DFT results

DFT-r2SCAN gives cubic Ni7Pt [Fm-3m, cubic] a 1D u_rms(Ni) at 0 K of 0.040 Å and a 1D u_rms(Pt) at 0 K of 0.027 Å. r²SCAN, Reuss's bound at 300 K predicts that orthorhombic UCoNi [Imma, orthorhombic] has a Reuss bulk modulus KR at 300 K (r2SCAN) of 130.8 GPa. DFT-r2SCAN gives monoclinic La2CuAu2 [C2/m, monoclinic] an unscreened Drude plasma energy of 3.33 eV, a minimum Drude plasma frequency over polarization directions of 2.89 eV, an energy of the lowest plasmon mode of 11.52 eV, a localised surface plasmon Q factor (−ε1/ε2) for 633 nm light of 0.75, a solar-weighted absorptance of an optically thick sample of 37 % and a visible light transmittance of a 10 nm film of 41 %. DFT-r2SCAN predicts that high-pressure clinoenstatite (magnesium metasilicate) [C2/c, monoclinic] (under 8 GPa) has a lowest zone-center optical phonon frequency (negative if imaginary) of 173.2 cm-1. DFT-r2SCAN predicts that orthorhombic Mn4CoRu [Cmmm, orthorhombic] has a plasma energy of 3.95 eV, an rms Fermi velocity ⟨v_F²⟩^(1/2) of 3.89 ×10⁵ m/s, a λ × ρ0 of 13.1 ×10⁻¹⁶ Ω m², a smallest principal plasma frequency of 2.85 eV, a maximum plasma frequency of 4.71 eV and a best-axis ρλ of 9.77 ×10⁻¹⁶ Ω m². DFT-r2SCAN predicts that tetragonal lithium nitridotungstate [P42/nmc, tetragonal] has a bulk modulus B of 90 GPa. DFT-r2SCAN gives orthorhombic Cs2RbHgF5 [Immm, orthorhombic] a m*h,a of 0.59 m_0. DFT-r2SCAN predicts that Li2Ca2Cu3Zn12 [R-3m] has a crystal density of 6.08 g/cc, a decomposition energy (negative if stable) of -9 meV atom⁻¹, a cohesive energy (E_coh) of 2.18 eV atom⁻¹ and a total DOS at the Fermi energy of 0.33 per eV per atom.